{"formula": "Li5PtZn2", "sg": "Pbam", "xc": "r²SCAN", "total moment μ_tot [μB per formula unit]": 0.00}
{"formula": "GeSi5P4", "sg": "Imm2", "xc": "r²SCAN", "total moment μ_tot [μB per formula unit]": 0.00}
{"formula": "Sr2CoOsO6", "sg": "I4/m, tetragonal", "xc": "GGA-PBEsol", "remark": "other calculations of this phase find no net moment", "total moment μ_tot [μB per formula unit]": 4.20}
{"formula": "CaVNiSb2", "sg": "F222, orthorhombic", "xc": "AM05", "remark": "another spin order may be lower", "total moment μ_tot [μB per formula unit]": 1.28}
{"formula": "TiF3 (titanium trifluoride)", "sg": "Pm-3m, cubic", "xc": "SOGGA", "total moment μ_tot [μB per formula unit]": 1.0}
{"formula": "Ba2CrRuO6", "sg": "P6_3mc, hexagonal", "xc": "r²SCAN", "total moment μ_tot [μB per formula unit]": 0.00}
{"formula": "NbCoSe2", "sg": "P-4m2", "xc": "vdW-DF-cx", "total moment μ_tot [μB per formula unit]": 0.26}
{"formula": "La15Cu16AlO48", "sg": "Cm, monoclinic", "xc": "r²SCAN+U", "total moment μ_tot [μB per formula unit]": 0.00}
{"formula": "VCrMnGe", "sg": "F-43m", "xc": "r²SCAN", "total moment μ_tot [μB per formula unit]": 2.0}
{"formula": "GaSe (gallium selenide)", "sg": "P2_1/c, monoclinic", "xc": "vdW-DF-cx", "total moment μ_tot [μB per formula unit]": 0.00}
{"formula": "AgLuS2", "sg": "R3m", "xc": "r²SCAN+rVV10", "total moment μ_tot [μB per formula unit]": 0.00}
{"formula": "NiOsAl2", "sg": "I4/mmm", "xc": "r²SCAN", "total moment μ_tot [μB per formula unit]": 0.00}
{"formula": "Ba5Au(PO4)3", "sg": "P6_3/m, hexagonal", "xc": "r²SCAN", "total moment μ_tot [μB per formula unit]": 0.00}
{"formula": "BiWSbO6", "sg": "C2, monoclinic", "xc": "HSEsol", "total moment μ_tot [μB per formula unit]": 0.00}
{"formula": "Cs2RuClBr5", "sg": "I4mm, tetragonal", "xc": "OFR2", "remark": "other calculations of this phase find no net moment", "total moment μ_tot [μB per formula unit]": 2.00}
{"formula": "MnIrPtAu", "sg": "Pmmm, orthorhombic", "xc": "AM05", "total moment μ_tot [μB per formula unit]": 0.00}
{"formula": "Sr3Bi2Fe2O9", "sg": "Imm2, orthorhombic", "xc": "r²SCAN", "total moment μ_tot [μB per formula unit]": 0.00}
{"formula": "Ac4Ti4O11", "sg": "Pm, monoclinic", "xc": "r²SCAN+U", "total moment μ_tot [μB per formula unit]": 0.00}
{"formula": "Eu2AlSiO6", "sg": "C2, monoclinic", "xc": "r²SCAN", "total moment μ_tot [μB per formula unit]": 0.00}
{"formula": "In2Te3S2", "sg": "C2/m, monoclinic", "xc": "r²SCAN+rVV10", "total moment μ_tot [μB per formula unit]": 0.00}
{"formula": "cinnabar-type HgO", "sg": "P3121", "xc": "optB86b-vdW", "total moment μ_tot [μB per formula unit]": 0.00}
{"formula": "PuZn2", "sg": "Fd-3m, cubic", "xc": "HSE12", "remark": "other calculations of this phase find no net moment", "total moment μ_tot [μB per formula unit]": 5.61}
{"formula": "KSr3Hf2Nb2O12", "sg": "P-4m2, tetragonal", "xc": "r²SCAN", "total moment μ_tot [μB per formula unit]": 0.00}
{"formula": "CaAl2SiN4", "sg": "P3_121, trigonal", "xc": "r²SCAN", "total moment μ_tot [μB per formula unit]": 0.00}